Simulation summary

1. orthorhombic Zn3SnSSe2Te (Pmm2): PBEsol conventional cell volume 166.1 Å³, number of atoms in the cell 8, volume per atom 20.76 Å³
2. B1 CsF: LDA conventional cell volume 195.8 Å³, number of atoms in the cell 8, volume per atom 24.47 Å³
3. cubic titanium niobium chloride (TiNbCl6) (Fm-3m): AM05 conventional cell volume 879.6 Å³, number of atoms in the cell 32
4. KSb3O4Cl2 (Amm2): r²SCAN+rVV10 conventional cell volume (20 atoms) 358.8 Å³
5. hexagonal vanadium indium carbide (V2InC) (P63/mmc): r2SCAN conventional cell volume (Z = 2) 106.1 Å³
6. rhombohedral scandium bismuth aluminum oxide (ScBiAl2O6) (R3): PBE conventional cell volume (hexagonal axes) 321.9 Å³, number of formula units Z 3
7. InSe (I4/mcm): LDA conventional cell volume (Z = 8) 404.6 Å³, volume per atom 25.29 Å³
8. Ag5PS4Cl2 (Amm2): LAK conventional cell volume 554.5 Å³, number of atoms in the cell 24, volume per atom 23.11 Å³
9. monoclinic In2Al3As4Sb (Cm): PBEsol conventional cell volume 519.0 Å³, number of formula units Z 2
10. Zr2PbC MAX phase: r²SCAN+rVV10 conventional cell volume 147.9 Å³, number of formula units Z 2
11. rhombohedral copper germanide (Cu5Ge) (R32): r2SCAN conventional cell volume (hexagonal axes, Z = 3) 216.2 Å³
12. orthorhombic Ac2(CN2)NI (Cmmm): r2SCAN conventional cell volume 607.6 Å³, number of formula units Z 4
13. rhombohedral FeSO3 (R-3): r²SCAN+U conventional cell volume (hexagonal axes) 1108 Å³, number of formula units Z 18
14. MgIr5B4 (Cmmm): r2SCAN conventional cell volume (Z = 2) 250.6 Å³
15. perovskite KVF3 (Pm-3m): r²SCAN+U conventional cell volume 70.85 Å³, number of formula units Z 1
16. hexagonal ScPtIn intermetallic (P-62m): r2SCAN conventional cell volume (9 atoms) 174.7 Å³
17. MoV2S6 (R-3): rVV10 conventional cell volume (hexagonal axes, 27 atoms) 481.6 Å³, volume per atom 17.84 Å³
18. Bi2InSbTe6 (Pm): MACE-MPA-0+D3(BJ) (machine-learned potential) conventional cell volume (10 atoms) 324.0 Å³, volume per atom 32.40 Å³
19. tetragonal manganese gallium silicide (MnGaSi) (I4/mmm): r2SCAN conventional cell volume (Z = 4) 158.5 Å³
20. orthorhombic NbVW2 intermetallic (Cmmm): MACE-MPA-0 (machine-learned potential) conventional cell volume (8 atoms) 128.1 Å³
21. monoclinic CoWO4(CO2) (Pc): r²SCAN+U+rVV10 conventional cell volume (Z = 4) 425.9 Å³
22. rhombohedral HgZnSSe (R3m): PBEsol conventional cell volume (hexagonal axes) 286.5 Å³, number of atoms in the cell 12, volume per atom 23.88 Å³
23. monoclinic zirconium titanium molybdenum nitride (ZrTiMo2N2) (Pm): PBEsol conventional cell volume 75.79 Å³, number of formula units Z 1, volume per atom 12.63 Å³
24. rhombohedral Rb4Ta3SbO12 (R3m): HSE06 conventional cell volume (hexagonal axes) 783.0 Å³, number of formula units Z 3